First-principles data

Q: What does DFT-PBEsol give for TaNb2Mo3 [Pmma, No. 51]?
A: The cell volume V (12 atoms) is 195.7 Å³.

Task: estimate the hybrid DFT (HSE06) result for Ir2RhAl3 [Cmmm, No. 65].
Answer: cell volume V (Z = 2) 158.6 Å³ and volume per atom 13.22 Å³

Task: estimate the DFT (LDA) result for LiH (lithium hydride) [Fm-3m, No. 225].
Answer: cell volume V 59.84 Å³ and number of formula units Z 4

Task: estimate the optB88-vdW result for rutile germanium dioxide.
Answer: cell volume V 58.71 Å³, number of atoms in the cell 6 and volume per atom 9.785 Å³

Q: What does DFT (r2SCAN) give for Pt5ZnP [P4/mmm, No. 123]?
A: The cell volume V is 104.9 Å³ and the number of formula units Z is 1.

Task: estimate the MS-B86bl result for Zr6Ni2ON [C2/m, No. 12].
Answer: cell volume V (20 atoms) 322.0 Å³

Q: What does PBE+U give for Ba2Ni7F18 [P-1, No. 2]?
A: The cell volume V (27 atoms) is 344.0 Å³ and the volume per atom is 12.74 Å³.

Q: What does r²SCAN+rVV10 give for La3AsBr3 [Pm-3m, No. 221]?
A: The cell volume V (Z = 1) is 223.4 Å³.